{"formula": "MgLa2CBi", "sg": "P4/mmm", "case": "C_Bi⁰ center, 40-atom supercell", "xc": "r2SCAN", "remark": "doubtful", "DOS within ~0.4 eV of EF [states/eV per atom]": 0.385}
{"formula": "strontium tin oxide SrSnO3", "sg": "R-3c", "measured": "SrSnO3 (perovskite, Pnma): static permittivity 18 (ceramic, 293 K, at 1 MHz)", "xc": "r2SCAN", "remark": "has imaginary modes", "εs": 20.6}
{"formula": "Y3Ga5TiO14", "sg": "P321", "case": "holes", "xc": "r²SCAN + spin-orbit coupling", "thermopower at 300 K for a doping level of 1e+18 cm⁻³ [μV/K]": 676, "thermopower at 300 K for a doping level of 1e+19 cm⁻³ [μV/K]": 478, "thermopower at 300 K for a doping level of 1e+20 cm⁻³ [μV/K]": 280, "thermopower at 300 K for a doping level of 1e+21 cm⁻³ [μV/K]": 90}
{"formula": "Cs2Pu3O8(SeO3)2", "sg": "P-1", "xc": "r2SCAN", "energy above the convex hull [meV atom⁻¹]": 0.0, "atomization energy per atom [eV/atom]": 4.86, "ρ_calc [g/cm³]": 5.65, "heat of formation with spin-orbit effects included [eV/atom]": -2.239}
{"formula": "Sc4Pd3Zn", "sg": "P4/mmm", "case": "(100) surface, ending in half a plane of Sc over Pd3Zn", "xc": "r2SCAN", "work function Φ [eV]": 3.24}
{"formula": "Ca(SH)2", "sg": "P-3m1", "xc": "r²SCAN+rVV10", "energy above the convex hull [meV atom⁻¹]": 51, "atomization energy per atom [eV/atom]": 3.66, "ρ_calc [g/cm³]": 1.86}
{"formula": "intermetallic BaPtZn2", "sg": "R3m", "xc": "r2SCAN", "Ba 5d contribution to N(EF) in states per eV per Ba atom": 0.77, "Pt 5d contribution to N(EF) in states per eV per Pt atom": 0.20, "Zn 3d contribution to N(EF) in states per eV per Zn atom": 0.010}
{"formula": "strontium zinc nitride Sr2ZnN2", "sg": "I4/mmm", "xc": "r2SCAN", "rms vibrational amplitude of strontium in the c direction at 298 K [angstrom]": 0.086, "rms displacement of Sr perpendicular to c at 298 K [angstrom]": 0.086, "rms vibrational amplitude of zinc in the c direction at 298 K [angstrom]": 0.080, "rms displacement of Zn perpendicular to c at 298 K [angstrom]": 0.094, "rms vibrational amplitude of nitrogen in the c direction at 298 K [angstrom]": 0.087, "rms displacement of N perpendicular to c at 298 K [angstrom]": 0.101}
{"formula": "TlTaOI4", "sg": "C2", "xc": "r²SCAN+rVV10", "electron effective mass m* (in-plane) [m_e]": 0.43, "conduction-band density-of-states effective mass [m_e]": 2.2, "effective conduction band density of states (300 K) [cm⁻³]": 8e+19, "energy separation between the two lowest conduction bands [eV]": 2.23, "valence-band hole effective mass [m_e]": 0.74, "in-plane hole effective mass m*h,∥ [m_e]": 0.60}
{"formula": "Cr3GeC", "sg": "Cmcm", "xc": "r2SCAN", "atomic volume [Å3/atom]": 11.8}
{"formula": "copper palladium selenide CuPd3Se6", "sg": "R3", "xc": "r2SCAN", "R(450 nm) [%]": 62, "R(550 nm) [%]": 61, "R(633 nm) [%]": 59, "R(650 nm) [%]": 59}
{"formula": "Nb2Co3Ge", "sg": "P63/mmc", "xc": "r2SCAN", "Nb 4d contribution to N(EF) in states per eV per Nb atom": 0.73, "Co 3d contribution to N(EF) in states per eV per Co atom": 0.61, "Ge 4s contribution to N(EF) in states per eV per Ge atom": 0.009, "Ge 4p contribution to N(EF) in states per eV per Ge atom": 0.13}
{"formula": "alpha-Nd2S3", "case": "at 300 kelvin", "xc": "r2SCAN", "median group velocity of heat-carrying phonons along the direction of highest thermal conductivity [km s⁻¹]": 1.8, "median phonon scattering time for heat-carrying modes in the direction of best heat conduction [ps]": 6.8}
{"formula": "Ti2PN", "sg": "Pbcm", "xc": "r²SCAN+rVV10", "net spin moment [μB/atom]": 0.00}
{"formula": "Ba2InSbO6", "sg": "Fm-3m", "measured": "Ba2InSbO6 (tetragonal): density 7.33 g/cm³", "xc": "r²SCAN+rVV10", "ρ_calc [g/cm³]": 7.15, "decomposition energy ΔEd (compound minus competing phases) [meV atom⁻¹]": -90, "atomization energy per atom [eV/atom]": 5.19}
{"formula": "Be2(BO3)(OH)·H2O", "sg": "P1", "xc": "r²SCAN+rVV10", "main component Vzz of the EFG tensor at B [×10²¹ V/m²]": 2.60, "EFG asymmetry parameter η at the B site": 0.01, "B quadrupolar coupling constant CQ (absolute value) [MHz]": 2.56, "frequency of the uppermost B NQR line [MHz]": 1.28}
{"formula": "potassium cerium yttrium selenide K3Ce2YSe6", "sg": "C2/m", "xc": "r²SCAN+rVV10 shifted to the HSE06 gap", "index of refraction at 589 nm for light polarized perpendicular to the ab-plane": 2.05, "refractive index along the b axis at 589 nm": 2.17, "refractive index along the a axis at 589 nm": 2.17}
{"formula": "Ca2PdZn3Ge4", "sg": "P-4m2", "xc": "r2SCAN", "plasma frequency [eV]": 4.76, "Fermi-surface rms average of vF [×10⁵ m/s]": 6.94, "ρλ [×10⁻¹⁶ Ω m²]": 16.4, "ωp,min [eV]": 3.74, "max. plasma freq. [eV]": 5.19, "ρ × λ (best axis) [×10⁻¹⁶ Ω m²]": 14.4}
{"formula": "ordered CuSn0.5Ge0.5As2", "sg": "I-4", "xc": "r2SCAN", "average QTAIM charge of Cu [e]": 0.22, "average QTAIM charge of Sn [e]": 0.75, "average QTAIM charge of Ge [e]": 0.45, "average QTAIM charge of As [e]": -0.41}
{"formula": "rubidium manganese chloride Rb2MnCl6", "sg": "Fm-3m", "xc": "r²SCAN+U+rVV10", "Pugh ratio (K/G)": 1.79, "longitudinal elastic wave velocity (vl) [km s⁻¹]": 3.28, "transverse sound velocity [km s⁻¹]": 1.85, "average acoustic velocity [km s⁻¹]": 2.06, "T_Debye [K]": 208, "κL,min [W/mK]": 0.45}
{"formula": "strontium palladium phosphide Sr2Pd6P", "sg": "C2/m", "xc": "r2SCAN", "remark": "metallic, and in good metals electrons carry most of the heat", "Pugh ratio (K/G)": 3.54, "longitudinal elastic wave velocity (vl) [km s⁻¹]": 4.11, "transverse sound velocity [km s⁻¹]": 1.86, "average acoustic velocity [km s⁻¹]": 2.10, "T_Debye [K]": 236, "κL,min [W/mK]": 0.62}
{"formula": "NaOH·H2O", "sg": "Pbca", "xc": "r²SCAN+rVV10", "O–H nearest-neighbor distance [angstrom]": 0.97, "Na–O nearest-neighbor distance [angstrom]": 2.30}
{"formula": "SnGe3", "sg": "C2", "case": "neutral Ge vacancy (site 5 of 5), 36-atom cell", "xc": "LDA", "DOS within ~0.4 eV of EF [states/eV per atom]": 0.218}
{"formula": "intermetallic Pd2AgAl8", "sg": "C2/m", "xc": "r2SCAN", "unscreened plasma energy of the conduction electrons [eV]": 5.25, "lowest of the three principal unscreened plasma energies [eV]": 5.02, "lowest plasmon energy [eV]": 16.85, "−ε′/ε″ (633 nm)": 0.08, "opaque-surface solar absorptance α_sol [%]": 34, "fraction of daylight transmitted by a 10-nm-thick film [%]": 12}
{"formula": "monoclinic Cu2GeS3", "sg": "Cc", "xc": "r²SCAN's bands fitted to HSE06's (with spin-orbit coupling)", "electronic band gap used (HSE06 hybrid functional, spin-orbit effects included) [eV]": 1.20}
{"formula": "Ba8CoTi3Si8O32", "sg": "P4", "xc": "r²SCAN+U", "energy above the convex hull [meV atom⁻¹]": 20, "ρ_calc [g/cm³]": 4.44}
{"formula": "Mn2Co2IrPdAl2", "sg": "P-4m2", "xc": "r2SCAN", "net spin moment [μB/atom]": 1.16}
{"formula": "CuF2", "sg": "Pbca", "xc": "r²SCAN+U", "Bader volume averaged over Cu sites [Å³]": 9.3, "Bader volume averaged over F sites [Å³]": 11.6}
{"formula": "intermetallic Mg2Ag7Sn2Bi", "sg": "Cmmm", "xc": "r2SCAN", "ρλ product along the least favorable axis [×10⁻¹⁶ Ω m²]": 21.1}
{"formula": "α-NbO2", "sg": "I41/a", "measured": "a = 13.71, c = 5.985 Å (tetragonal, distorted rutile superstructure, X-ray diffraction), density 5.9 g/cm³ (X-ray)", "xc": "HSE06", "a-axis lattice constant [angstrom]": 13.71, "c-axis length [angstrom]": 5.937, "ρ_calc [g/cm³]": 5.946, "average nearest-neighbor distance [angstrom]": 1.947, "smallest first-neighbour distance of niobium [angstrom]": 1.913, "longest Nb–neighbour distance in the first coordination sphere [angstrom]": 2.164}
{"formula": "intermetallic RbKAuBi", "sg": "Ama2", "xc": "r²SCAN+rVV10", "net spin moment [μB/atom]": 0.00}
{"formula": "rubidium holmium bismuth sulfide Rb3Ho2BiS6", "sg": "C2/m", "xc": "r²SCAN+rVV10 shifted to the HSE06 gap", "index of refraction at 589 nm for light polarized perpendicular to the ab-plane": 2.32, "refractive index along the b axis at 589 nm": 2.49, "refractive index along the a axis at 589 nm": 2.50}